Calculated properties

Crystal  Symmetry  Case  Functional  Remark  Result
PZT 20/80 (Pb5ZrTi4O15)  Cmm2  -  DFT (r2SCAN)  -  highest LO frequency of the IR-active modes 835 cm⁻¹
Mg2IrCu  Fm-3m  193Ir Mössbauer spectroscopy  DFT (r2SCAN)  -  Ir Mössbauer isomer shift with respect to iridium metal 0.74 mm/s; Mössbauer quadrupole splitting of iridium 0.00 mm/s
YCoC  P42/mmc  -  DFT (r2SCAN)  -  mean atomic volume 15 Å3/atom
TiSi5Mo2Ru4  I4/mmm  -  hybrid DFT (HSE06)  -  calculated bandgap energy 0.0 eV
CaPaV2O8  I-4m2  -  DFT (r2SCAN)  -  magnetic polarization J 0.072 T; spin polarization at E_F 100 %
MgB4  Pnma  -  hybrid DFT (HSE06)  -  calculated smallest valence-to-conduction band separation at the same k-point 1.11 eV
AgVBr4  C2/c  -  r2SCAN+U+rVV10  -  magnetic polarization J 0.15 T
YRhTe  F-43m  -  r2SCAN + SOC  The undoped crystal's own electrons and holes change the coefficient by 10 μV/K or more up to 10¹⁹ per cm³ at 900 K, and the second set's often at heavier doping and lower temperature too. Those values hang on the gap, and on giving electrons and holes the same relaxation time. r2SCAN usually makes a gap too narrow. HSE06 gives these bands a gap of 0.79 eV  undoped electrical conductivity over relaxation time at 300 K 2.6e-05 ×10¹⁸ per Ω m s; undoped electrical conductivity over relaxation time at 600 K 0.015 ×10¹⁸ per Ω m s; undoped electrical conductivity over relaxation time at 900 K 0.20 ×10¹⁸ per Ω m s